Computed values

At the r²SCAN level, MgPt4Pd4 (space group I4/mmm, no. 139) shows a volume of the conventional unit cell of 271.4 Å³ and a number of formula units Z of 2.
According to GGA-PBEsol, CdZnSe2 (space group P-4m2, no. 115) has a cell volume of 100.2 Å³ and a number of formula units Z of 1.
At the r2SCAN+rVV10 level, Li(NH3)BH4 (space group Pnma, no. 62) shows a conventional cell volume of 348.8 Å³ and a number of atoms in the cell of 40.
According to HSE, L21 YAg2In has a unit cell volume of 339.8 Å³ and a number of atoms in the cell of 16.
At the r²SCAN level, RbZnSbCl6 (space group P312, no. 149) shows a volume of the unit cell (Z = 1) of 282.1 Å³.
At the r2SCAN+rVV10 level, Ag3IrCl8 (space group C222) shows a unit cell volume (24 atoms) of 572.6 Å³ and a volume per atom of 23.86 Å³.
According to r²SCAN, ZnGaBr3 (space group P21/c, no. 14) has a volume of the conventional unit cell (Z = 4) of 650.4 Å³.
According to r²SCAN, PdBe5 (space group F-43m, no. 216) has a cell volume V of 213.4 Å³ and a number of formula units Z of 4.
According to HSE, Ce2BiO2 (space group I4/mmm, no. 139) (remark: doubtful: it relaxed to a cell whose proportions differ from the given one's by over 8%) has a unit cell volume (10 atoms) of 228.1 Å³ and a volume per atom of 22.81 Å³.
According to vdW-DF2, La2SeF2Cl2 (space group R-3m) has a unit cell volume (hexagonal axes) of 512.4 Å³ and a number of formula units Z of 3.
According to optB88-vdW, S (space group C2, no. 5) has a cell volume V (6 atoms) of 144.1 Å³.
According to HSE, brookite TiO2 (space group Pbca) has a cell volume (24 atoms) of 254.8 Å³.